When hexagonal Ge3O9TaTl in P-6c2 (calculated at 300 K) is calculated with r2SCAN, the ω at 50% κph accumulation (100 nm grains) is 124 cm⁻¹ and the ω at 90% κph accumulation (100 nm grains) is 311 cm⁻¹.
When C13H8ClNO3 in P-1 is calculated with r2SCAN+rVV10, the ΔHf is -0.10 eV atom⁻¹.